Calculated properties

formula & symmetry & functional & remark & result \\
\hline
amorphous Ho0.7Tb0.3O1.5/GaN insulator-semiconductor interface & - & r2SCAN with hybrid band edges & a learned potential made the glass; this method failed a lab check: barrier for electrons; 4f levels left out & conduction-band offset ΔEc (Ho0.7Tb0.3O1.5 relative to GaN) 1.459 eV \\
NaGdSe2 & R-3m & r2SCAN+rVV10 & - & Na-projected mean phonon frequency 147 cm-1; Gd-projected mean phonon frequency 106 cm-1; Se-projected mean phonon frequency 133 cm-1 \\